DFT results

We ran hybrid DFT (HSE06) on In_Zn in monoclinic ZnP₂S₆ in C2/c, No. 15 and found that its (-1/+1) CTL above the VBM is 1.87 eV, its (-1/+1) CTL below the CBM is 1.18 eV, its (-3/-1) CTL above the VBM is 2.14 eV and its (-3/-1) CTL below the CBM is 0.91 eV.
We ran r2SCAN+rVV10 with HSE06 band edges on S_Cl in triclinic CdCON₂H₄Cl₂ in P1̄, No. 2 (site 2i at 0.19 0.69 0.99) and found that its (0/+1) CTL above the VBM is 0.53 eV, its (0/+1) CTL below the CBM is 4.73 eV, its (-1/0) CTL above the VBM is 1.66 eV and its (-1/0) CTL below the CBM is 3.60 eV.
When F_Se in monoclinic ScSbSe₃ in P2₁/m, No. 11 (site 2e at 0.09 0.25 0.83) is calculated with r2SCAN+rVV10 with HSE06 band edges, the (0/+1) CTL above the VBM is 0.43 eV, the (0/+1) CTL below the CBM is 0.70 eV, the (-1/0) CTL above the VBM is 1.03 eV and the (-1/0) CTL below the CBM is 0.10 eV.
When Mg_Al in defect chalcopyrite zinc aluminum selenide (site 2b at 0 0 0.5) is calculated with r2SCAN with HSE06 band edges (remark: further charges may be stable), the (-1/0) CTL above the VBM is 0.79 eV and the (-1/0) CTL below the CBM is 2.51 eV.
We ran DD-RSH-CAM on interstitial O in Tm3B5O12 in Pmna (remark: 4f levels left out) and found that its (+1/+2) CTL above the VBM is 1.99 eV, its (+1/+2) CTL below the CBM is 6.96 eV, its (0/+1) CTL above the VBM is 2.12 eV, its (0/+1) CTL below the CBM is 6.82 eV, its (-1/0) CTL above the VBM is 4.76 eV and its (-1/0) CTL below the CBM is 4.19 eV.
When the (La_Hf–Sn_Hf) defect complex in monoclinic hafnium oxide in P2₁/c, No. 14 is calculated with PBE0 (remark: the host may rearrange around La_Hf–Sn_Hf(+1)), the (+1/+2) CTL above the VBM is 0.60 eV and the (0/+1) CTL above the VBM is 0.69 eV.
We ran r2SCAN with HSE06 band edges on v_Sr in orthorhombic Ba₂SrO₃ in Immm, No. 71 (remark: further charges may be stable) and found that its (-2/-1) CTL above the VBM is 0.88 eV and its (-2/-1) CTL below the CBM is 2.67 eV.
When v_Se in triclinic Tl₂GeSe₃ in P1̄, No. 2 (site 2i at 0.24 0.78 0.08) is calculated with r2SCAN+rVV10 with HSE06 band edges (remark: further charges may be stable; From another starting structure this defect rearranged the whole cell, so a lower form exists, its energies are upper limits, and its levels may be wrong), the (0/+2) CTL above the VBM is 0.04 eV and the (0/+2) CTL below the CBM is 1.55 eV.
We ran hybrid DFT (HSE06) on Cl_Se in monoclinic LaSe₂ (lanthanum diselenide) in P2₁/c, No. 14 (site 4e at 0.13 0.74 0.13) (remark: further charges may be stable) and found that its (0/+1) CTL above the VBM is 0.68 eV and its (0/+1) CTL below the CBM is 0.00 eV.
When N_Ge in orthorhombic Ba₂Ge in Pnma, No. 62 is calculated with hybrid DFT (HSE06) (remark: further charges may be stable), the (0/+1) CTL above the VBM is 0.31 eV and the (0/+1) CTL below the CBM is 0.00 eV.
We ran PBE0 on the (Nb_Zr–Si_Zr) defect complex in monoclinic zirconia and found that its (+1/+2) CTL above the VBM is 0.98 eV, its (0/+1) CTL above the VBM is 4.44 eV and its (-1/0) CTL above the VBM is 4.81 eV.
We ran hybrid DFT (HSE06) on the (Al_Sn–N_O) defect complex in rutile tin dioxide in P4₂/mnm, No. 136 (remark: Al_Sn–N_O(+3) has rearranged away from the named sites) and found that its (+3/+4) CTL above the VBM is 1.24 eV, its (+3/+4) CTL below the CBM is 1.60 eV, its (-1/+3) CTL above the VBM is 1.76 eV and its (-1/+3) CTL below the CBM is 1.08 eV.